Calculated properties

monoclinic ZrSnBr₈ [No. 3] / rVV10 / volume: 32.3 Å³ per atom
tetragonal CdBeO₂ [No. 122] / Boltzmann equation in r2SCAN / share of the lattice thermal conductivity that is tunnelling between modes at 300 K by the Boltzmann equation in r2SCAN: 4.30 % / ratio of the best direction's lattice thermal conductivity to the worst's at 300 K by the Boltzmann equation in r2SCAN: 1.10 / lattice thermal conductivity in its worst direction at 300 K by the Boltzmann equation in r2SCAN: 8.19 W/(m K) / mean width of the phonons, as a share of their frequency, at 300 K by the Boltzmann equation in r2SCAN: 1.71 % / mean lattice thermal conductivity in r2SCAN at 300 K: 8.7 W/(m K)
rhombohedral Hf₂CBi₂ [No. 166] / r2SCAN+rVV10 / plasma frequency: 5.75 eV / rms Fermi velocity: 9.17 ×10⁵ m/s / resistivity times mean free path: 14.9 ×10⁻¹⁶ Ω m² / lowest plasma frequency: 1.61 eV / highest plasma frequency: 6.95 eV / resistivity times mean free path along best axis: 10.4 ×10⁻¹⁶ Ω m²
BeGeAs2 [I-42d], interstitial As / r2SCAN with HSE06 band edges / emission width at 300 K (hole capture at charge -1): 0.24 eV
rhombohedral BiSbTeSe₂ [No. 160] / r2SCAN and r2SCAN+rVV10 / highest polar longitudinal frequency: 189 cm-1
rhombohedral LaAlSb₂S₆ [No. 160] / SCAN / calculated smallest direct gap: 1.184 eV
Ti4InCN2 [P-6m2] / GFN1-xTB (tight binding) / volume: 10.2 Å³ per atom
monoclinic CoAg₃Cu₂ [No. 12], (100) face, 8.2 Å thick / PBEsol+DMFT / largest lasting moment of a d shell in the paramagnet: 1.293 μB / largest instantaneous moment of a d shell: 1.707 μB / mass enhancement of the quasiparticles: 3.554
FeRhAs6 [C2/m] / r2SCAN / bulk modulus: 115 GPa
orthorhombic Nb₅MnRu₆ [No. 71] / r2SCAN / largest spin moment within a sphere: 3.96 μB
VAl2F4 [I4/mmm] / r2SCAN / formation energy: -2.41 eV per atom
tetragonal BaCu₂P₄ [No. 139] / PBEsol / bulk modulus: 89 GPa